GaPt7(110) slab (No. 225) by DFT (r2SCAN) => surface energy 1.82 J/m2